formula	symmetry	case	theory	remark	result
barylite-1O (BaBe2Si2O7)	-	substitutional P impurity at the Si site	HSE06	-	transition level above valence band (+1/-1) 5.90 eV; transition level below conduction band (+1/-1) 1.73 eV
AlPS4 (aluminium thiophosphate)	No. 112	substitutional Si impurity at the Al site	HSE06	-	transition level above valence band (+1/0) 2.40 eV; transition level below conduction band (+1/0) 1.32 eV; transition level above valence band (0/-1) 3.19 eV; transition level below conduction band (0/-1) 0.54 eV
HoMoB4 (holmium molybdenum boride)	No. 55	substitutional Si impurity at the B site, 4h site at (0.21, 0.81, 0.5)	r²SCAN with HSE06 band edges	further charges may be stable; 4f levels left out	transition level above valence band (+1/0) 0.50 eV; transition level below conduction band (+1/0) 0.01 eV
kiddcreekite Cu6SnWS8	-	substitutional N impurity at the S site, on the 16e position, fractional coordinates 0.88, 0.88, 0.88	r²SCAN with HSE06 band edges	-	transition level above valence band (0/-1) 0.23 eV; transition level below conduction band (0/-1) 1.37 eV